Calculated properties

formula & symmetry & system & method & remark & result \\
\hline
Fe3Ni12Ge & P4/mmm & (001) surface & RPBE & - & RPBE ΔE$_{ads}$(*H) -0.36 eV; RPBE adsorption energy of OH -0.16 eV; ΔE(*H) − ΔE(*OH) (GGA-RPBE) -0.20 eV \\
ordered Hg$_{0.5}$Cd$_{0.5}$Te(11$\bar{2}$0) & R3m, no. 160 & - & RPBE & relaxed again to a volume 10% larger than its try's & RPBE ΔE$_{ads}$(*H) 1.11 eV \\